Simulation summary

crystal & space group & functional & result \\
\hline
SrPt₂ZnAl & I4̄m2 & rev-vdW-DF2 & unit cell volume (Z = 2) 198.2 Å³ \\
anti-ReO3 cuprous nitride & - & rVV10 & volume of the unit cell (4 atoms) 57.16 Å³ \\